Calculated properties

Crystal & Symmetry & Theory & Result \\
\hline
orthorhombic TaCl2I2 & Immm, #71 & r2SCAN+D3(BJ) & conventional cell volume (Z = 4) 607.0 Å³ \\
orthorhombic WPdCu & Cmcm, #63 & r²SCAN & conventional cell volume 167.2 Å³; number of formula units Z 4 \\
tetragonal Lu3Zn4 & I4/mmm, #139 & r²SCAN & conventional cell volume 276.2 Å³; number of atoms in the cell 14 \\
triclinic SiCO4 & P1, #1 & WC & conventional cell volume 139.3 Å³; number of formula units Z 2; volume per atom 11.60 Å³ \\
hexagonal CsTaBr3 & P63/mmc, #194 & GGA-PBEsol & conventional cell volume (Z = 2) 303.5 Å³; volume per atom 30.35 Å³ \\
orthorhombic AlB5N6 & Amm2, #38 & DFT-LDA & conventional cell volume 229.7 Å³; number of formula units Z 2; volume per atom 9.571 Å³ \\
tetragonal TiNi2Al5 & I4/mmm, #139 & GGA-PBEsol & conventional cell volume (Z = 2) 217.9 Å³ \\
monoclinic Ba4Zn2N2AsP & Pm, #6 & PET-OMat-S (machine-learned potential) & conventional cell volume (Z = 1) 264.5 Å³; volume per atom 26.45 Å³ \\
orthorhombic LaGaO3 & Pnma & r²SCAN & conventional cell volume (Z = 4) 236.4 Å³ \\
monoclinic BaMgTe2 & Cm, #8 & GGA-PBEsol & conventional cell volume (Z = 2) 262.6 Å³; volume per atom 32.82 Å³ \\
tetragonal TiHfO4 & I41/a, #88 & r2SCAN+rVV10+SOC & conventional cell volume 252.5 Å³; number of formula units Z 4 \\
cubic CuSb2S4 & Fd-3m, #227 & r²SCAN & conventional cell volume (Z = 8) 1246 Å³; volume per atom 22.25 Å³ \\